DFT results

With r2SCAN+DMFT at 600 K with a fixed double counting, paramagnetic, with an assumed rate for phonons, we obtain for the cobalt manganese germanide Co2MnGe (No. 225) a thermopower S (DMFT, PM phase, 600 K) of -29 uV/K.